Computed values

Task: estimate the r²SCAN+rVV10 result for Mo2N(001) on a Sb2TeSe2(0001) substrate.
Answer: smallest cross-interface atomic separation 2.83 angstrom